At the DFT-r2SCAN level, RbZnP (space group P63/mmc) shows a volume of the conventional unit cell (Z = 2) of 156.6 Å³.

According to DFT-PBEsol, ZrIrGa2 (space group Cmcm) has a conventional cell volume of 262.8 Å³ and a number of atoms in the cell of 16.